DFT results

With r2SCAN+rVV10, we obtain for orthorhombic SbSe2 (Cmcm, No. 63) an energy above hull of 93 meV/atom, a cohesive energy of 2.88 eV/atom, a states at Fermi level of 0.44 per eV per atom, an unenhanced Sommerfeld coefficient of 3.15 mJ/(mol K²), a density of 6.01 g/cm³ and a formation energy with spin-orbit coupling of -0.143 eV/atom.
With r²SCAN, we obtain for monoclinic Zn2Si2As3P (C2, No. 5) an isochoric heat capacity (50 K) of 43.2 J/(mol K), an isochoric heat capacity (100 K) of 96.8 J/(mol K), an isochoric heat capacity (200 K) of 154.4 J/(mol K), an isochoric heat capacity (298 K) of 176.0 J/(mol K), an isochoric heat capacity (600 K) of 192.8 J/(mol K) and an isochoric heat capacity (1000 K) of 196.8 J/(mol K).